Calculations on V2Tl (I4/mmm) (on the lattice of Nb2Tl) with r²SCAN yield a minimum optical phonon frequency ω_min at the Γ point (imaginary modes negative) of 87.07 1/cm.
With MEAM (force field), we obtain for tetragonal Ni4W (I4/m) (-1.2% uniaxial strain along [110]) a minimum optical phonon frequency ω_min at the Γ point (imaginary modes negative) of 190.8 1/cm.